PBEsol run on tetrataenite (NiFe) finished: total spin moment per formula unit = 3.25 μB
r²SCAN run on BC2As (space group I-42d) finished: total magnetic moment = 0.00 μB per formula unit
PBE run on Ni1 O4 Re1 (space group Cmmm, orthorhombic) finished: total spin moment per formula unit = 0.00 μB
r²SCAN run on In2 La1 Pd1 (space group Cmcm, orthorhombic) finished: total magnetic moment per formula unit = 0.00 μB